{"compound": "YbNi2Zn3", "space_group": "P6/mmm", "method": "r²SCAN", "absolute value of eQV_zz/h at the zinc nucleus [MHz]": 19.1, "highest Zn NQR frequency [MHz]": 5.46}
{"compound": "NbPd2Au", "space_group": "Pmmn", "method": "r²SCAN", "absolute value of eQV_zz/h at the palladium nucleus [MHz]": 19.9, "highest Pd NQR frequency [MHz]": 5.56}
{"compound": "KZnAs", "space_group": "P-6m2", "method": "r²SCAN+rVV10", "absolute value of eQV_zz/h at the zinc nucleus [MHz]": 37.4, "highest Zn NQR frequency [MHz]": 11.2, "Vzz at the As nucleus [×10²¹ V/m²]": -5.01, "As quadrupolar asymmetry parameter ηQ": 0.00, "absolute value of eQV_zz/h at the arsenic nucleus [MHz]": 37.7, "highest As NQR frequency [MHz]": 18.8}
{"compound": "Zr6GaSb2", "space_group": "P-62m", "method": "r²SCAN", "absolute value of eQV_zz/h at the antimony nucleus [MHz]": 43.6, "highest Sb NQR frequency [MHz]": 13.1}
{"compound": "CsCuRuF6", "space_group": "C2/c", "method": "r²SCAN", "absolute value of eQV_zz/h at the copper nucleus [MHz]": 104, "highest Cu NQR frequency [MHz]": 58.3, "Vzz at the Ru nucleus [×10²¹ V/m²]": -16.8, "Ru quadrupolar asymmetry parameter ηQ": 0.39, "absolute value of eQV_zz/h at the ruthenium nucleus [MHz]": 187, "highest Ru NQR frequency [MHz]": 54.6}
{"compound": "Ca8NiCu2", "space_group": "C2/m", "method": "r²SCAN+rVV10", "absolute value of eQV_zz/h at the copper nucleus [MHz]": 12.1, "highest Cu NQR frequency [MHz]": 6.96}
{"compound": "LaMgN3", "space_group": "P-1", "method": "r²SCAN", "absolute value of eQV_zz/h at the magnesium nucleus [MHz]": 4.44, "highest Mg NQR frequency [MHz]": 1.30}
{"compound": "NaGe2N3", "space_group": "Cmc21", "method": "r²SCAN", "absolute value of eQV_zz/h at the germanium nucleus [MHz]": 35.9, "highest Ge NQR frequency [MHz]": 5.98}
{"compound": "NiCuZn2", "space_group": "P4/mmm", "method": "r²SCAN", "absolute value of eQV_zz/h at the copper nucleus [MHz]": 9.15, "highest Cu NQR frequency [MHz]": 4.58, "Vzz at the Zn nucleus [×10²¹ V/m²]": -0.91, "Zn quadrupolar asymmetry parameter ηQ": 0.00, "absolute value of eQV_zz/h at the zinc nucleus [MHz]": 2.69, "highest Zn NQR frequency [MHz]": 0.807}
{"compound": "InZrF5", "space_group": "P21/c", "method": "r²SCAN", "absolute value of eQV_zz/h at the zirconium nucleus [MHz]": 26.9, "highest Zr NQR frequency [MHz]": 7.77}
{"compound": "LaGd2Mg3CdIn2", "space_group": "Amm2", "method": "r²SCAN", "absolute value of eQV_zz/h at the gadolinium nucleus [MHz]": 334, "highest Gd NQR frequency [MHz]": 181, "Vzz at the Cd nucleus [×10²¹ V/m²]": -3.16, "Cd quadrupolar asymmetry parameter ηQ": 0.15, "Vzz at the In nucleus [×10²¹ V/m²]": -8.49, "In quadrupolar asymmetry parameter ηQ": 0.36}
{"compound": "Ba3SmInS6", "space_group": "R-3c", "method": "r²SCAN+rVV10", "absolute value of eQV_zz/h at the indium nucleus [MHz]": 30.2, "highest In NQR frequency [MHz]": 5.04, "Vzz at the S nucleus [×10²¹ V/m²]": 4.77, "S quadrupolar asymmetry parameter ηQ": 0.21, "absolute value of eQV_zz/h at the sulfur nucleus [MHz]": 8.01, "highest S NQR frequency [MHz]": 4.03}
{"compound": "TaRuAu", "space_group": "I4mm", "method": "r²SCAN", "absolute value of eQV_zz/h at the ruthenium nucleus [MHz]": 193, "highest Ru NQR frequency [MHz]": 57.9}
{"compound": "BaLaIn2", "space_group": "P4/mmm", "method": "r²SCAN", "absolute value of eQV_zz/h at the lanthanum nucleus [MHz]": 48.4, "highest La NQR frequency [MHz]": 10.4, "Vzz at the In nucleus [×10²¹ V/m²]": 2.25, "In quadrupolar asymmetry parameter ηQ": 0.00, "absolute value of eQV_zz/h at the indium nucleus [MHz]": 41.9, "highest In NQR frequency [MHz]": 6.99}
{"compound": "LaPdGa3", "space_group": "I4mm", "method": "r²SCAN", "absolute value of eQV_zz/h at the palladium nucleus [MHz]": 15.7, "highest Pd NQR frequency [MHz]": 4.70}
{"compound": "BaMgIrGa2", "space_group": "P4/mmm", "method": "r²SCAN", "absolute value of eQV_zz/h at the magnesium nucleus [MHz]": 25.6, "highest Mg NQR frequency [MHz]": 7.67, "Vzz at the Ga nucleus [×10²¹ V/m²]": -21.5, "Ga quadrupolar asymmetry parameter ηQ": 0.35, "absolute value of eQV_zz/h at the gallium nucleus [MHz]": 89.1, "highest Ga NQR frequency [MHz]": 45.4}
{"compound": "PdAuZnAl", "space_group": "P4mm", "method": "r²SCAN", "absolute value of eQV_zz/h at the zinc nucleus [MHz]": 0.335, "highest Zn NQR frequency [MHz]": 0.100, "Vzz at the Al nucleus [×10²¹ V/m²]": 0.13, "Al quadrupolar asymmetry parameter ηQ": 0.00, "absolute value of eQV_zz/h at the aluminum nucleus [MHz]": 0.447, "highest Al NQR frequency [MHz]": 0.134}
{"compound": "C12H26Br2N2O2", "space_group": "P-1", "method": "r²SCAN+rVV10", "absolute value of eQV_zz/h at the nitrogen nucleus [MHz]": 1.08, "highest N NQR frequency [MHz]": 1.05, "Vzz at the Br nucleus [×10²¹ V/m²]": -3.32, "Br quadrupolar asymmetry parameter ηQ": 0.71, "absolute value of eQV_zz/h at the bromine nucleus [MHz]": 24.8, "highest Br NQR frequency [MHz]": 13.4}
{"compound": "MgCoRh2C", "space_group": "P4/mmm", "method": "r²SCAN", "absolute value of eQV_zz/h at the cobalt nucleus [MHz]": 64.7, "highest Co NQR frequency [MHz]": 13.7, "Vzz at the Rh nucleus [×10²¹ V/m²]": 2.01, "Rh quadrupolar asymmetry parameter ηQ": 0.23, "Vzz at the C nucleus [×10²¹ V/m²]": -0.46, "C quadrupolar asymmetry parameter ηQ": 0.16}
{"compound": "Pd3Bi2S2", "space_group": "I213", "method": "r²SCAN", "absolute value of eQV_zz/h at the sulfur nucleus [MHz]": 0.927, "highest S NQR frequency [MHz]": 0.464}
{"compound": "Ba2PdGa4Ge3", "space_group": "P-4m2", "method": "r²SCAN", "absolute value of eQV_zz/h at the palladium nucleus [MHz]": 59.1, "highest Pd NQR frequency [MHz]": 17.7}
{"compound": "Mg2CuGa", "space_group": "P21/m", "method": "r²SCAN", "absolute value of eQV_zz/h at the gallium nucleus [MHz]": 22.4, "highest Ga NQR frequency [MHz]": 12.7}
{"compound": "ScZr2Sb", "space_group": "Cmcm", "method": "r²SCAN", "absolute value of eQV_zz/h at the antimony nucleus [MHz]": 28.9, "highest Sb NQR frequency [MHz]": 8.62}
{"compound": "MgCo2B6", "space_group": "Immm", "method": "r²SCAN", "absolute value of eQV_zz/h at the cobalt nucleus [MHz]": 26.8, "highest Co NQR frequency [MHz]": 5.19}
{"compound": "Hf2TiCu", "space_group": "P4/mmm", "method": "r²SCAN", "absolute value of eQV_zz/h at the titanium nucleus [MHz]": 3.70, "highest Ti NQR frequency [MHz]": 0.793, "Vzz at the Cu nucleus [×10²¹ V/m²]": -2.66, "Cu quadrupolar asymmetry parameter ηQ": 0.00, "absolute value of eQV_zz/h at the copper nucleus [MHz]": 14.1, "highest Cu NQR frequency [MHz]": 7.06}
{"compound": "RbGeSbS4", "space_group": "P21/c", "method": "r²SCAN+rVV10", "absolute value of eQV_zz/h at the germanium nucleus [MHz]": 28.0, "highest Ge NQR frequency [MHz]": 4.56, "Vzz at the Sb nucleus [×10²¹ V/m²]": -17.5, "Sb quadrupolar asymmetry parameter ηQ": 0.19, "absolute value of eQV_zz/h at the antimony nucleus [MHz]": 229, "highest Sb NQR frequency [MHz]": 68.3}
{"compound": "RbAu4Ga4", "space_group": "I4/m", "method": "r²SCAN", "absolute value of eQV_zz/h at the gallium nucleus [MHz]": 19.2, "highest Ga NQR frequency [MHz]": 10.1}
{"compound": "La2Ru5B4", "space_group": "Fmmm", "method": "r²SCAN", "absolute value of eQV_zz/h at the boron nucleus [MHz]": 0.835, "highest B NQR frequency [MHz]": 0.424}
{"compound": "Ni2Pt6Al", "space_group": "P42/mnm", "method": "r²SCAN", "absolute value of eQV_zz/h at the aluminum nucleus [MHz]": 3.66, "highest Al NQR frequency [MHz]": 1.01}
{"compound": "SrMg2IrGa", "space_group": "P4/mmm", "method": "r²SCAN", "absolute value of eQV_zz/h at the magnesium nucleus [MHz]": 23.2, "highest Mg NQR frequency [MHz]": 6.85, "Vzz at the Ga nucleus [×10²¹ V/m²]": -21.8, "Ga quadrupolar asymmetry parameter ηQ": 0.00, "absolute value of eQV_zz/h at the gallium nucleus [MHz]": 90.1, "highest Ga NQR frequency [MHz]": 45.1}
{"compound": "ThGeI6", "space_group": "P-31m", "method": "r²SCAN+rVV10", "absolute value of eQV_zz/h at the germanium nucleus [MHz]": 10.3, "highest Ge NQR frequency [MHz]": 1.72, "Vzz at the I nucleus [×10²¹ V/m²]": 22.1, "I quadrupolar asymmetry parameter ηQ": 0.98, "absolute value of eQV_zz/h at the iodine nucleus [MHz]": 367, "highest I NQR frequency [MHz]": 97.5}
{"compound": "Na2Hg(HF2)F4", "space_group": "Pnnm", "method": "r²SCAN", "absolute value of eQV_zz/h at the hydrogen nucleus [MHz]": 0.046, "highest H NQR frequency [MHz]": 0.035}